Simulation summary

Task: estimate the r²SCAN result for the oxygen-boron pair (Oᵢ–B_C) in 4H-SiC.
Answer: transition level ε(2+/+) measured from the VBM -0.19 eV and transition level ε(+/−) measured from the VBM 1.43 eV

Task: estimate the r²SCAN result for the silicon-aluminum pair (Si_Hf–Al_Hf) in monoclinic HfO₂.
Answer: transition level ε(0/−) measured from the VBM 0.39 eV

Q: What does DD-RSH-CAM give for a nitrogen-on-gallium antisite in ordered Ga₀.₂₅Al₀.₇₅N (P4̄3m, cubic)?
A: The transition level ε(−/2−) measured from the VBM is 5.01 eV and the transition level ε(−/2−) measured down from the CBM is 0.48 eV.

Task: estimate the DD-RSH-CAM result for a vacant oxygen site in Bi2 O6 Pd1 Zr1 (C2, monoclinic) (4c site (0.09, 0.2, 0.3)) (remark: further charges may be stable).
Answer: transition level ε(2+/+) measured from the VBM 1.83 eV, transition level ε(2+/+) measured down from the CBM 1.50 eV, transition level ε(+/0) measured from the VBM 2.27 eV and transition level ε(+/0) measured down from the CBM 1.07 eV

Task: estimate the DD-RSH-CAM result for a zirconium-on-hafnium antisite in ordered Hf₀.₂₅Zr₀.₇₅O₂ (I4̄2m, tetragonal).
Answer: transition level ε(2+/0) measured from the VBM 1.94 eV and transition level ε(2+/0) measured down from the CBM 4.88 eV

Task: estimate the HSE06 result for a substitutional tungsten impurity at the niobium site in double perovskite Sr₂InNbO₆ (P2₁/c, monoclinic).
Answer: transition level ε(+/0) measured from the VBM 3.88 eV, transition level ε(+/0) measured down from the CBM 1.39 eV, transition level ε(0/−) measured from the VBM 4.56 eV and transition level ε(0/−) measured down from the CBM 0.71 eV

Q: What does r2SCAN+rVV10 with HSE06 band edges give for a vacant antimony site in Al1 Sb1 Te1 Zn1 (R3m, rhombohedral) (remark: further charges may be stable)?
A: The transition level ε(3+/+) measured from the VBM is 0.01 eV, the transition level ε(3+/+) measured down from the CBM is 2.04 eV, the transition level ε(+/0) measured from the VBM is 0.67 eV, the transition level ε(+/0) measured down from the CBM is 1.38 eV, the transition level ε(0/−) measured from the VBM is 0.77 eV and the transition level ε(0/−) measured down from the CBM is 1.28 eV.

Task: estimate the HSE06 result for Tb on Ag's site in Ag2MgGeS4 (I-4) (site 2c at 0 0.5 0.25) (remark: further charges may be stable; 4f levels left out).
Answer: transition level ε(2+/0) measured from the VBM 1.73 eV and transition level ε(2+/0) measured down from the CBM 0.70 eV

Q: What does HSE06 give for Al on Si's site in SrGa2Si2O8 (P21/c) (site 4e at 0.06 0.08 0.74) (remark: further charges may be stable)?
A: The transition level ε(0/−) measured from the VBM is 1.23 eV and the transition level ε(0/−) measured down from the CBM is 4.73 eV.

Q: What does r2SCAN+rVV10 with HSE06 band edges give for a substitutional lithium impurity at the copper site in C2 Cu1 N3 (Cmcm, orthorhombic) (remark: Its formation energy is below zero at every Fermi level, so either the crystal takes up this defect in bulk, or a competing phase that would limit it isn't listed)?
A: The transition level ε(+/0) measured from the VBM is 0.37 eV and the transition level ε(+/0) measured down from the CBM is 3.03 eV.

Q: What does HSE06 give for Nd on Ba's site in Ba6SnNb4O18 (R-3m) (site 6c at 0 0 0.09) (remark: further charges may be stable; 4f levels left out)?
A: The transition level ε(+/0) measured from the VBM is 4.05 eV and the transition level ε(+/0) measured down from the CBM is 0.71 eV.

Q: What does DD-RSH-CAM give for Nb on W's site in I-Cu2WS4 (I-42m)?
A: The transition level ε(+/0) measured from the VBM is 0.44 eV, the transition level ε(+/0) measured down from the CBM is 2.37 eV, the transition level ε(0/−) measured from the VBM is 0.73 eV and the transition level ε(0/−) measured down from the CBM is 2.07 eV.